First-principles data

tetragonal Co₉P (P4/m, no. 83), transition: Curie by PBE force theorem -> Curie–Weiss temperature from the magnetic force theorem 1233 K, spin-wave bandwidth (magnetic force theorem) 658 meV, coefficient D of the long-wavelength magnon dispersion ħω ≈ Dq² from the force theorem 442 meV Å²